{"compound": "Ga3 Ge2 In3 Pt1", "space_group": "No. 189", "method": "r2SCAN meta-GGA", "N(E_F) [per eV per atom]": 0.39}
{"compound": "Ru5IrGa6", "space_group": "Immm", "method": "r2SCAN meta-GGA", "N(E_F) [per eV per atom]": 0.80}
{"compound": "Bi2 Ir2 O7", "space_group": "No. 227", "method": "r2SCAN meta-GGA", "N(E_F) [per eV per atom]": 0.37}
{"compound": "Ag4 Mg5 Pt1", "space_group": "No. 123", "method": "r2SCAN meta-GGA", "N(E_F) [per eV per atom]": 0.30}
{"compound": "Rh3 Sc1 Y2", "space_group": "No. 65", "method": "r2SCAN meta-GGA", "N(E_F) [per eV per atom]": 0.38}
{"compound": "I6 K1 Sn2", "space_group": "No. 12", "method": "r2SCAN+rVV10", "N(E_F) [per eV per atom]": 0.13}
{"compound": "Al1 Cu1 Sc4", "space_group": "No. 8", "method": "r2SCAN meta-GGA", "N(E_F) [per eV per atom]": 0.59}
{"compound": "As2 Mg2 Mn1 Ru1", "space_group": "No. 72", "method": "r2SCAN meta-GGA", "N(E_F) [per eV per atom]": 0.31}
{"compound": "B3 Ge2 Mn8", "space_group": "No. 59", "method": "r2SCAN meta-GGA", "N(E_F) [per eV per atom]": 0.32}
{"compound": "Ga12 Lu4 Ni1", "space_group": "No. 229", "method": "r2SCAN meta-GGA", "N(E_F) [per eV per atom]": 0.16}
{"compound": "Al1 Pd1 Rh1 Zr1", "space_group": "No. 119", "method": "r2SCAN meta-GGA", "N(E_F) [per eV per atom]": 0.23}
{"compound": "Sr2Ir2In3Sn", "space_group": "Cm", "method": "r2SCAN meta-GGA", "N(E_F) [per eV per atom]": 0.44}
{"compound": "F9 Ir2 Pd1", "space_group": "No. 150", "method": "r2SCAN meta-GGA", "N(E_F) [per eV per atom]": 0.36}
{"compound": "Tb2Au2Sn", "space_group": "P4/mbm", "method": "r2SCAN meta-GGA", "N(E_F) [per eV per atom]": 0.39}
{"compound": "MgHfB4", "space_group": "Immm", "method": "r2SCAN meta-GGA", "N(E_F) [per eV per atom]": 0.19}
{"compound": "Sb4 Te1 Y5", "space_group": "No. 71", "method": "r2SCAN+rVV10", "N(E_F) [per eV per atom]": 0.21}
{"compound": "TmRh3B2", "space_group": "P6/mmm", "method": "r2SCAN meta-GGA", "N(E_F) [per eV per atom]": 0.35}
{"compound": "Ca1 Cu2 P2", "space_group": "No. 129", "method": "r2SCAN meta-GGA", "N(E_F) [per eV per atom]": 0.31}
{"compound": "Ag1 Al2 Ga1 La1", "space_group": "No. 44", "method": "r2SCAN meta-GGA", "N(E_F) [per eV per atom]": 0.27}
{"compound": "MnAu2", "space_group": "Pnma", "method": "r2SCAN meta-GGA", "N(E_F) [per eV per atom]": 0.36}
{"compound": "Sc1 Ta1 Zr14", "space_group": "No. 38", "method": "r2SCAN meta-GGA", "N(E_F) [per eV per atom]": 1.16}
{"compound": "Ag2 Br8 K1 Sb1", "space_group": "No. 2", "method": "r2SCAN+rVV10", "N(E_F) [per eV per atom]": 0.32}
{"compound": "Ca1 Fe1 Sc3", "space_group": "No. 221", "method": "r2SCAN meta-GGA", "N(E_F) [per eV per atom]": 0.74}
{"compound": "S5 Sn1 Y5", "space_group": "No. 12", "method": "r2SCAN+rVV10", "N(E_F) [per eV per atom]": 0.19}